Simulation summary

* CeCrN2H (P4/mmm): DFT (r2SCAN) separation of the two highest valence bands in the VBM spin channel 0.51 eV
* PtAu2F8 (P-1), at 300 K: r2SCAN+rVV10 lattice thermal conductivity κ_L 1.8 W/m·K, isotope-pure lattice thermal conductivity (LTC) 1.8 W/m·K, κ_lat (grain size 100 nm) 1.5 W/m·K, lattice thermal diffusivity α_L 0.70 mm²/s, heat capacity at constant volume (C_v) 2.51 MJ/(m³ K), heat-capacity-weighted anharmonic phonon linewidth as a percentage of frequency 4.2